Computed values

| Crystal | Space group | Functional | Vibrational entropy (50 K) [J/(mol K)] | Vibrational entropy (100 K) [J/(mol K)] | Vibrational entropy (200 K) [J/(mol K)] | Vibrational entropy (298 K) [J/(mol K)] | Vibrational entropy (600 K) [J/(mol K)] | Vibrational entropy (1000 K) [J/(mol K)] | measured |
|---|---|---|---|---|---|---|---|---|---|
| calcite-type cadmium carbonate (CdCO3) | - | r²SCAN | 9.0 | 30.0 | 68.0 | 97.0 | 161.5 | 218.0 | standard entropy = 105.4 J/(mol K) (298 K) |
| Zn2V3O8 | C2/m | r2SCAN+U | 13 | 53 | 150 | 237 | 429 | 586 | - |
| KFe(HPO3)2 | P63mc | r2SCAN+U | 19 | 62 | 144 | 210 | 359 | 491 | - |
| rhombohedral BaSb$_{2}$B$_{2}$O$_{7}$ | R32 | r²SCAN | 29 | 79 | 166 | 236 | 401 | 541 | - |